DFT results

crystal; space group; functional; result
Mg4CuZn; I422; DFT-PBEsol; volume of the conventional unit cell (12 atoms) 220.6 Å³
PbNb2O6 (lead metaniobate); C2/c; DFT-HSE06; "volume of the conventional unit cell (Z = 4) 475.2 Å³; volume per atom 13.20 Å³"
Sr2SeS; R-3m; r2SCAN+rVV10; "volume of the conventional unit cell (hexagonal axes) 345.2 Å³; number of atoms in the cell 12"
EuPd3B; Pm-3m; DFT-r2SCAN; "volume of the conventional unit cell (5 atoms) 81.60 Å³; volume per atom 16.32 Å³"
TaRuNiZn; F-43m; DFT-r2SCAN; "volume of the conventional unit cell 221.0 Å³; number of formula units Z 4"
HfZrO4 (HZO); Pmmn; DFT (LDA); "volume of the conventional unit cell 128.3 Å³; number of atoms in the cell 12; volume per atom 10.69 Å³"
BaY2Se3; C2/m; DFT-PBEsol; "volume of the conventional unit cell 313.9 Å³; number of atoms in the cell 12"
AgHg2InSe4; Cm; r2SCAN+rVV10; volume of the conventional unit cell (Z = 2) 450.4 Å³